r2SCAN gives HfAl₄C₄ in P-3m1 (temperature: 600 K) (remark: metallic, and in good metals electrons carry most of the heat; by r2SCAN, their part is 6.7 W/(m K) at 300 K; the lattice part leaves out scattering by electrons, so may be too high) a κ_L,a of 10 W/mK, a b-axis lattice thermal conductivity of 10 W/mK and a κ_lat (c axis) of 2.8 W/mK. r2SCAN+rVV10 gives In4SnSe8 in R3m (at 600 K) a κ_L,a of 0.85 W/mK, a b-axis lattice thermal conductivity of 0.85 W/mK and a κ_lat (c axis) of 0.91 W/mK. r2SCAN predicts that BaGe₄O₉ in P321 (temperature: 600 K) has a κ_L,a of 1.4 W/mK, a b-axis lattice thermal conductivity of 1.4 W/mK and a κ_lat (c axis) of 3.2 W/mK. r2SCAN+rVV10 gives Mg₂Ga₂Te₂S₃ in P-3m1 (temperature: 300 K) a lattice contribution to the thermal conductivity of 3.8 W/mK, an isotopically pure κ_ph of 3.9 W/mK, a lattice thermal conductivity κ_L for 100 nm grains of 2.7 W/mK, a thermal diffusivity of the lattice of 2.4 mm²/s, an isochoric heat capacity Cv of 1.60 MJ/(m³ K) and a C_v-weighted anharmonic phonon linewidth as % of frequency of 3.5. r2SCAN gives metavariscite-type InPO₄·2H₂O (temperature: 300 K) a κ_lat (c axis) of 2.0 W/mK. r2SCAN predicts that Al₁₁O₁₅N in P1 (temperature: 600 K) has a lattice contribution to the thermal conductivity of 12 W/mK, an isotopically pure κ_ph of 12 W/mK, a lattice thermal conductivity κ_L for 100 nm grains of 8.3 W/mK, a thermal diffusivity of the lattice of 3.1 mm²/s, an isochoric heat capacity Cv of 3.96 MJ/(m³ K) and a C_v-weighted anharmonic phonon linewidth as % of frequency of 1.7. r2SCAN+rVV10 gives BiAlSe in P2₁/m (temperature: 300 K) a κ_L,a of 0.76 W/mK, a b-axis lattice thermal conductivity of 6.4 W/mK and a κ_lat (c axis) of 2.0 W/mK. r2SCAN gives Cu₂MgO₄ in I4₁/amd (temperature: 300 K) a κ_L,a of 36 W/mK, a b-axis lattice thermal conductivity of 36 W/mK and a κ_lat (c axis) of 5.7 W/mK. r2SCAN gives SrCd2P2 in P-3m1 (at 300 K) a lattice contribution to the thermal conductivity of 4.1 W/mK, an isotopically pure κ_ph of 4.2 W/mK, a lattice thermal conductivity κ_L for 100 nm grains of 2.6 W/mK, a thermal diffusivity of the lattice of 2.5 mm²/s, an isochoric heat capacity Cv of 1.63 MJ/(m³ K) and a C_v-weighted anharmonic phonon linewidth as % of frequency of 1.8. r2SCAN+U gives V₂Si₂O₇ in P-1 (temperature: 600 K) a κ_L,a of 3.9 W/mK, a b-axis lattice thermal conductivity of 4.0 W/mK and a κ_lat (c axis) of 3.9 W/mK. r2SCAN+rVV10 predicts that paraelectric SbSI (temperature: 300 K) has a lattice contribution to the thermal conductivity of 1.5 W/mK, an isotopically pure κ_ph of 1.5 W/mK, a lattice thermal conductivity κ_L for 100 nm grains of 1.3 W/mK, a thermal diffusivity of the lattice of 1.1 mm²/s, an isochoric heat capacity Cv of 1.31 MJ/(m³ K) and a C_v-weighted anharmonic phonon linewidth as % of frequency of 3.3. r2SCAN predicts that BaPtF in R-3m (temperature: 600 K) has a κ_L,a of 3.8 W/mK, a b-axis lattice thermal conductivity of 3.8 W/mK and a κ_lat (c axis) of 1.4 W/mK. r2SCAN predicts that alpha-Gd₂NCl₃ (temperature: 300 K) has a κ_L,a of 1.2 W/mK, a b-axis lattice thermal conductivity of 1.4 W/mK and a κ_lat (c axis) of 2.9 W/mK. r2SCAN+rVV10 predicts that SiS in Cmc21 (at 300 K) has a κ_L,a of 20 W/mK, a b-axis lattice thermal conductivity of 1.1 W/mK and a κ_lat (c axis) of 17 W/mK. r2SCAN+rVV10 predicts that CrSbSe3 in Pnma (at 600 K) has a lattice contribution to the thermal conductivity of 1.1 W/mK, an isotopically pure κ_ph of 1.1 W/mK, a lattice thermal conductivity κ_L for 100 nm grains of 0.94 W/mK, a thermal diffusivity of the lattice of 0.65 mm²/s, an isochoric heat capacity Cv of 1.74 MJ/(m³ K) and a C_v-weighted anharmonic phonon linewidth as % of frequency of 3.5. r2SCAN+U predicts that Ruddlesden-Popper Ca₂MnO₄ in I4₁/acd (temperature: 300 K) has a lattice contribution to the thermal conductivity of 3.7 W/mK, an isotopically pure κ_ph of 3.7 W/mK, a lattice thermal conductivity κ_L for 100 nm grains of 3.2 W/mK, a thermal diffusivity of the lattice of 1.3 mm²/s, an isochoric heat capacity Cv of 2.81 MJ/(m³ K) and a C_v-weighted anharmonic phonon linewidth as % of frequency of 3.7. r2SCAN predicts that Sc3IrO6 in R-3 (at 300 K) has a κ_L,a of 12 W/mK, a b-axis lattice thermal conductivity of 12 W/mK and a κ_lat (c axis) of 12 W/mK. r2SCAN gives Na2SeO4 in Fddd (at 300 K) a κ_L,a of 1.6 W/mK, a b-axis lattice thermal conductivity of 1.7 W/mK and a κ_lat (c axis) of 2.0 W/mK. r2SCAN predicts that MgIn4SnS8 in R3m (at 300 K) (remark: metallic, and in good metals electrons carry most of the heat; the lattice part leaves out scattering by electrons, so may be too high) has a lattice contribution to the thermal conductivity of 2.4 W/mK, an isotopically pure κ_ph of 2.4 W/mK, a lattice thermal conductivity κ_L for 100 nm grains of 1.4 W/mK, a thermal diffusivity of the lattice of 1.5 mm²/s, an isochoric heat capacity Cv of 1.62 MJ/(m³ K) and a C_v-weighted anharmonic phonon linewidth as % of frequency of 3.9. r2SCAN predicts that RbSmP₄O₁₂ in C2/c (temperature: 600 K) has a κ_L,a of 1.1 W/mK, a b-axis lattice thermal conductivity of 1.0 W/mK and a κ_lat (c axis) of 0.91 W/mK. r2SCAN+U predicts that MgMn(SeO₄)₂ in I-4m2 (temperature: 300 K) has a κ_L,a of 2.1 W/mK, a b-axis lattice thermal conductivity of 2.1 W/mK and a κ_lat (c axis) of 1.9 W/mK. r2SCAN+rVV10 gives InPSe₂S₂ in P1 (temperature: 300 K) a κ_L,a of 2.6 W/mK, a b-axis lattice thermal conductivity of 2.6 W/mK and a κ_lat (c axis) of 3.2 W/mK. r2SCAN gives Cu₂ZnSiTeS₃ in Cm (temperature: 600 K) a lattice contribution to the thermal conductivity of 2.6 W/mK, an isotopically pure κ_ph of 2.6 W/mK, a lattice thermal conductivity κ_L for 100 nm grains of 1.5 W/mK, a thermal diffusivity of the lattice of 1.3 mm²/s, an isochoric heat capacity Cv of 2.03 MJ/(m³ K) and a C_v-weighted anharmonic phonon linewidth as % of frequency of 6.9. r2SCAN+rVV10 predicts that BiSe2 in C2/m (at 600 K) has a κ_L,a of 0.56 W/mK, a b-axis lattice thermal conductivity of 1.1 W/mK and a κ_lat (c axis) of 0.69 W/mK.